HSE06 + SOC gives holes in Rb4H4Te2O10·10H2O in P-1 (remark: The holes are so heavy that they may hop rather than move in bands, which the calculation assumes) a Seebeck coefficient at 900 K (doping 1e+18 per cm³) of 826 μV/K, a Seebeck coefficient at 900 K (doping 1e+19 per cm³) of 628 μV/K, a Seebeck coefficient at 900 K (doping 1e+20 per cm³) of 430 μV/K and a Seebeck coefficient at 900 K (doping 1e+21 per cm³) of 231 μV/K.
r²SCAN predicts that SnSbF5 in Cc has an elastic constant (C44) of 13.8 GPa, an elastic constant (C55) of 14.8 GPa, an elastic constant (C66) of 5.3 GPa, an elastic constant (C15) of 16.5 GPa, an elastic constant (C25) of -1.5 GPa and an elastic constant (C35) of 8.3 GPa.
HSE06 + SOC gives CB electrons in alpha-cuprous tetrachloroaluminate a Seebeck coefficient at 300 K (doping 1e+18 per cm³) of -380 μV/K, a Seebeck coefficient at 300 K (doping 1e+19 per cm³) of -191 μV/K and a Seebeck coefficient at 300 K (doping 1e+20 per cm³) of -57 μV/K.
r²SCAN+rVV10 gives Al2SiO5(001) with a Cu(001) overlayer a spacing of 1.75 Å.
PET-OMat-S (machine-learned potential) gives HfTa3C4 in Cmmm a lowest optical phonon at the zone centre (negative if imaginary) of 85.91 cm⁻¹.
r²SCAN predicts that Yb2MoN4 in Pnma has a volume of 13.2 Å³ per atom.
r²SCAN gives ZrSn(BO3)2 in R-3 an electrons per atom (filled shells, B 2p) of 1.0, a band centre from the valence band top (filled shells, B 2p) of -5.50 eV, an electrons per atom (filled shells, O 2p) of 4.9 and a band centre from the valence band top (filled shells, O 2p) of -3.84 eV.
r²SCAN+rVV10 predicts that a-Ge–S (40 at.% Ge and 60 at.% S) (remark: a learned potential made the glass) has a harmonic heat capacity (100 K) of 0.272 J/(g K), a harmonic heat capacity (150 K) of 0.357 J/(g K), a harmonic heat capacity (200 K) of 0.410 J/(g K), a harmonic heat capacity (250 K) of 0.442 J/(g K), a harmonic heat capacity (300 K) of 0.462 J/(g K) and a harmonic heat capacity (400 K) of 0.484 J/(g K).
r²SCAN predicts that Co3Ge2Si in P1 has a mean Bader basin volume (Co) of 10.9 Å³, a mean Bader basin volume (Ge) of 12.5 Å³ and a mean Bader basin volume (Si) of 11.2 Å³.
HSE gives Nb3Ru in Pm-3n a volume of 16.8 Å³ per atom.
r²SCAN+rVV10 predicts that C4H14B5NO11 in P-1 has a mean electron effective mass of 0.91 electron masses.
r²SCAN gives a (10-10)-oriented surface of D019 Ti3In (film thickness 15.2 Å) a density of states within about 0.2 eV of the Fermi level of 1.170 states/eV per atom.
r²SCAN gives Ta6Co16Si7 in Fm-3m a shear modulus of 141 GPa and a Young's modulus of 356 GPa.
HSE06 + SOC gives p-type carriers in K2PdP2 in Cmcm a Seebeck coefficient at 300 K (doping 1e+18 per cm³) of 668 μV/K, a Seebeck coefficient at 300 K (doping 1e+19 per cm³) of 470 μV/K, a Seebeck coefficient at 300 K (doping 1e+20 per cm³) of 278 μV/K and a Seebeck coefficient at 300 K (doping 1e+21 per cm³) of 98 μV/K.
r²SCAN+U and HSE06 gives monoclinic ferric orthophosphate a static dielectric constant of 7.7.
r²SCAN+rVV10 predicts that Rb2MgCl2Br2 in I4/mmm has a formation energy of -2.21 eV per atom.
r²SCAN+U predicts that CaTaWO6 in P42nm has a sizes of spin moments (with spin-orbit coupling, W) of 0.42 μB and a net spin moment (with spin-orbit coupling) of 0.98 μB per formula unit.
r²SCAN predicts that BaSiB2Se6 in P1 (remark: signs depend on the cell's orientation) has a piezoelectric stress coefficient (e21) of 0.07 C/m², a piezoelectric stress coefficient (e22) of 0.02 C/m², a piezoelectric stress coefficient (e23) of 0.01 C/m², a piezoelectric stress coefficient (e24) of 0.14 C/m², a piezoelectric stress coefficient (e25) of 0.07 C/m² and a piezoelectric stress coefficient (e26) of -0.22 C/m².
r²SCAN gives YSc2P3 in Immm a plasma frequency of 2.34 eV, a rms Fermi velocity of 6.71 ×10⁵ m/s, a resistivity times mean free path of 61.5 ×10⁻¹⁶ Ω m², a lowest plasma frequency of 2.32 eV, a highest plasma frequency of 2.36 eV and a resistivity times mean free path along best axis of 60.4 ×10⁻¹⁶ Ω m².
r²SCAN predicts that Fe3Pd2Pt in Cmmm has an interband ε2 (0.5 eV) of 25, an interband ε2 (0.75 eV) of 12, an interband ε2 (1 eV) of 14, an interband ε2 (1.25 eV) of 20, an interband ε2 (1.5 eV) of 29 and an interband ε2 (2 eV) of 24.
r²SCAN predicts that a (011)-oriented surface of ordered Ba1.5Ca0.5Sn in Ibam (top layer Sn, then Ba) has an outer atoms move out from slab middle (Sn) of -0.33 Å.
r²SCAN+rVV10 predicts that a-HfAlOxNy (Hf:Al = 92:8, O:N = 73:27) (remark: a learned potential made the glass) has a mean Born charge (Al) of 3.06 e, a mean Born charge (Hf) of 4.89 e, a mean Born charge (N) of -3.16 e and a mean Born charge (O) of -2.59 e.
HSE predicts that magnesium metaborate in C2/c has a least vertical distance from the electrons' band to the next, near its edge, in HSE06, up to 5 eV of 0.91 eV.
r²SCAN predicts that La2ScPt7P3 in I-4m2 has a unscreened plasma energy of free electrons of 3.02 eV, a least unscreened plasma energy over polarisations of 1.92 eV, a lowest plasmon of 14.09 eV, a sunlight absorbed by an opaque piece of 49 %, a daylight through a 10 nm film of 23 % and a width of hyperbolic range of 0.00 eV.